Computed values

Task: estimate the r²SCAN result for CdScInS4 [Imma].
Answer: unit cell volume (28 atoms) 640.1 Å³

Q: What does PBEsol give for Pd2Cd3In3 [Amm2] (remark: doubtful: it relaxed to a cell whose proportions differ from the given one's by over 8%)?
A: The conventional cell volume (Z = 2) is 316.5 Å³.

Task: estimate the r2SCAN+U result for Li4Pb3Ni3Nb2O16 [Cm].
Answer: unit-cell volume 651.3 Å³ and number of atoms in the cell 56

Q: What does SevenNet-0 (machine-learned potential) give for CoPt4Ni3Si4 [Pm]?
A: The unit cell volume is 155.1 Å³ and the number of atoms in the cell is 12.

Task: estimate the CHGNet 0.3.0 (machine-learned potential) result for In2O3 [R3m].
Answer: unit cell volume (hexagonal axes) 211.1 Å³ and number of atoms in the cell 15

Q: What does r²SCAN give for Fe2Zn2Ge [P-3m1]?
A: The conventional cell volume is 73.47 Å³, the number of formula units Z is 1 and the volume per atom is 14.69 Å³.

Task: estimate the PBE+D3(BJ) result for ZrSn3Se8 [P-3m1].
Answer: volume of the unit cell 302.6 Å³ and number of atoms in the cell 12

Task: estimate the HSE06 result for Mg4MnTe4Se [I-4].
Answer: cell volume V 638.4 Å³ and number of formula units Z 2